Meep, on r²SCAN run on Ba2 Nb1 O4 [I4/mmm] finished: wire-grid polarizer extinction ratio at 193 nm = 20.8 dB, wire-grid transmittance T at λ = 193 nm = 36 %
r2SCAN run on Ba1 La2 Ru1 [Pmmn] finished: cell volume per atom = 39 Å³/atom
r2SCAN run on In3 Mg10 Zn3 [P-62m] finished: perceptual lightness L* = 94, CIE 1976 a* coordinate = 0.00, CIELAB b* = 0.00, C* value in CIELAB color space = 1
rev-vdW-DF2 run on boron monoselenide [R3m], two-dimensional (2D) nanosheet, N = 4 layers finished: computed minimum direct band gap = 2.811 eV
r²SCAN+rVV10 run on BaCuPuSe4 [P21/m] finished: μ_0M_s = 0.29 T, Fermi-level spin polarization = 75 %
HISS run on N2 Se1 Zr2 [P63/mmc], at 4 GPa (remark: without LO-TO splitting) finished: highest phonon wavenumber at q = 0 (without LO–TO splitting) = 706 1/cm
r²SCAN+rVV10 run on monoclinic Ir4Si5 (10-1)/rhombohedral YOF (0001) finished: minimum atom–atom distance between film and substrate = 1.84 Å, interface dipole Δ = 0.941 eV
r2SCAN run on Ca2 La1 Si4 Zn4 [Immm], V_Ca^{0} center, μ_Ca at the Ca-rich limit finished: energy of formation with atoms fixed at their unrelaxed positions = 3.06 eV
r2SCAN run on La3 Pd4 Sn7 [C2/m], 119Sn Mössbauer parameters finished: average isomer shift relative to CaSnO3 or SnO2 = 2.02 mm/s
r2SCAN run on Ge4 La2 Pd3 Zn1 [P-4m2] finished: unscreened plasma energy of the conduction electrons = 4.60 eV, smallest principal value of unscreened ħω_p = 3.20 eV, lowest volume plasmon energy Ep = 13.42 eV, total solar absorptance of an opaque surface = 43 %, luminous transmittance of a 10 nm thick film = 30 %, spectral width of the hyperbolic regime = 0.00 eV
r²SCAN+rVV10 run on Ba2CuSb2 [C2/m] finished: number of 5p electrons per barium atom in filled states = 6.0, centre of gravity of the occupied Ba 5p states with respect to the Fermi energy = -14.10 eV, number of 3d electrons per copper atom in filled states = 9.8, centre of gravity of the occupied Cu 3d states with respect to the Fermi energy = -3.22 eV, number of 5s electrons per antimony atom in filled states = 1.8, centre of gravity of the occupied Sb 5s states with respect to the Fermi energy = -9.24 eV
HSE06 run on 4H-silicon carbide [P63mc], P_C-B_C pair finished: pairing energy (B_C^{0} + P_C^{+} → (B_C–P_C)^{+}, positive if bound) = 0.31 eV, pairing energy (B_C^{-} + P_C^{+} → (B_C–P_C)^{0}, positive if bound) = 0.49 eV
r²SCAN + spin-orbit coupling run on RbOH·H2O [Cmc21], conduction-band electrons finished: peak thermoelectric power factor per relaxation time at 300 K = 2.8 ×10¹⁰ W/(m K² s), peak thermoelectric power factor per relaxation time at 600 K = 7.8 ×10¹⁰ W/(m K² s), peak thermoelectric power factor per relaxation time at 900 K = 14 ×10¹⁰ W/(m K² s)
r2SCAN run on magnesium orthostannate [P4122] finished: r.m.s. amplitude of thermal vibration of Mg along the c-axis at T = 298 K = 0.071 Å, Mg RMS displacement ⊥ c at 298 K = 0.071 Å, r.m.s. amplitude of thermal vibration of Sn along the c-axis at T = 298 K = 0.058 Å, Sn RMS displacement ⊥ c at 298 K = 0.057 Å, r.m.s. amplitude of thermal vibration of O along the c-axis at T = 298 K = 0.070 Å, O RMS displacement ⊥ c at 298 K = 0.070 Å
r2SCAN run on NaScGe2O6 pyroxene finished: conduction-band effective mass = 0.50 m_0
r²SCAN+rVV10 run on Br1 I3 Rb2 Sr1 [Immm] finished: E_hull = 77 meV atom⁻¹, atomization energy per atom = 3.20 eV/atom, ρ = 3.51 g/cm^3, ΔHf (incl. SOC) = -1.836 eV/atom
r²SCAN+rVV10 shifted to the HSE06 gap run on B1 Br4 K1 [Pmn21] finished: n(0) = 1.74, optical permittivity ε_opt = 3.03, n at 589 nm = 1.77, long-wavelength Δn = 0.018, Δn(589 nm) = 0.019, V-number = 40
HSE06 run on Cl5 In1 Mn1 Sn1 [C2/c] finished: maximum magnitude of the atomic-sphere moment μ(Mn) = 4.35 μ_B
HSE06 run on m-hafnium oxide, V_O-Sr_Hf pair (remark: the host may rearrange around Sr_Hf(0)) finished: pairing energy (neutral pair from neutral constituents, positive if bound) = 7.21 eV
r²SCAN and r²SCAN+rVV10 run on F6 Sn1 Zr1 [P2/c] finished: largest ωLO among the polar modes = 590 1/cm
r2SCAN run on Ag2Au9Ge [P4/mmm] finished: Ag–Au nearest-neighbor distance = 2.90 Å, nearest-neighbour Au–Au distance = 2.90 Å, Au–Ge nearest-neighbor distance = 2.90 Å
r²SCAN+U run on Ba3 Mn1 Mo2 O9 [C2] finished: net magnetization = 0.2 Bohr magnetons per atom
r2SCAN run on C1 Ge2 La1 Mo2 [P4/mmm] finished: volume-normalized absorption cross section of a small nanosphere in water (400–700 nm) = 12 μm²/μm³, volume-normalized absorption cross section of a small nanosphere in water (700–1350 nm) = 4.7 μm²/μm³
r2SCAN run on Cr1 Mn4 Mo1 [F-43m] finished: plasma frequency = 1.71 eV, root mean square (RMS) electron velocity on the Fermi surface = 1.53 ×10⁵ m/s, ρ·λ = 27.4 ×10⁻¹⁶ Ω m²
r2SCAN run on Al1 Nb1 Y1 [P4/nmm] finished: Vzz(Al) = -0.82 ×10²¹ V/m², quadrupole asymmetry parameter for aluminum = 0.00, absolute value of eQV_zz/h at the aluminum nucleus = 2.91 MHz, frequency of the uppermost Al NQR line = 0.874 MHz
r2SCAN run on Cu4 Pt1 Zr1 [F-43m] finished: phonon cutoff energy = 43 meV
HSE06 run on Cu1 Mg4 O5 (110) surface [I4/mmm], film thickness 6.3 Å (remark: doubtful) finished: computed energy band gap = 1.2 eV
PBEsol run on Al2 Ca1 Ni3 [P6/mmm] (remark: without LO-TO splitting) finished: highest phonon wavenumber at q = 0 (without LO–TO splitting) = 395 1/cm
r2SCAN run on Ir4SnSi3 [Pm] finished: plasma frequency = 4.37 eV, root mean square (RMS) electron velocity on the Fermi surface = 4.85 ×10⁵ m/s, ρ·λ = 13.8 ×10⁻¹⁶ Ω m², minimum unscreened plasma frequency = 2.38 eV, Drude plasma energy (maximum over directions) = 6.29 eV, resistivity–mean free path product along the best axis = 7.51 ×10⁻¹⁶ Ω m²
r2SCAN run on NbVB3 [Cmcm] finished: spectral width of the hyperbolic regime = 0.00 eV, average interband contribution to Im(ε) in the 800–2500 nm range = 48
r2SCAN run on Ba1 S16 V12 [Cm] finished: number of 5p electrons per barium atom in filled states = 6.0, centre of gravity of the occupied Ba 5p states with respect to the top of the valence band = -14.21 eV, number of 3d electrons per vanadium atom in filled states = 3.8, centre of gravity of the occupied V 3d states with respect to the top of the valence band = -2.07 eV, number of 3p electrons per sulfur atom in filled states = 4.8, centre of gravity of the occupied S 3p states with respect to the top of the valence band = -4.10 eV
r²SCAN + spin-orbit coupling run on C10H12N2 [P21/c] finished: valence-band spin splitting = 0.00 meV, coefficient α of the SOC-induced valence-band spin splitting = 0.00 eV Å, CB spin splitting = 0.00 meV, coefficient α of the linear-in-k spin splitting in the conduction band = 0.00 eV Å